Task: estimate the r2SCAN+rVV10 result for the (010) Hg1 Te3 Zn2 surface (Cc, #9).
Answer: VBM depth below vacuum 5.30 eV

Task: estimate the r2SCAN+rVV10 result for Mn1 S4 V1 (C2/m, #12).
Answer: Drude plasma energy ħΩ_p 1.96 eV, r.m.s. Fermi speed 3.34 ×10⁵ m/s, ρ0λ product 44.9 ×10⁻¹⁶ Ω m², plasma frequency along the direction where it is lowest 1.03 eV, Drude plasma energy (maximum over directions) 2.43 eV and best-axis ρλ 28.1 ×10⁻¹⁶ Ω m²

Task: estimate the HSE06 result for Cu2 Ni1 O5 Si1 (C2/m, #12).
Answer: largest absolute integrated magnetization in any Ni atomic sphere 1.72 μB, largest absolute integrated magnetization in any Cu atomic sphere 0.74 μB and largest absolute integrated magnetization in any O atomic sphere 0.13 μB

Task: estimate the HSEsol result for the (100) Ir1 O3 Sr2 surface (Immm, #71) (3.6 Å thick) (remark: doubtful: it includes the strain energy of another functional's geometry).
Answer: surface energy γ 0.99 J/m^2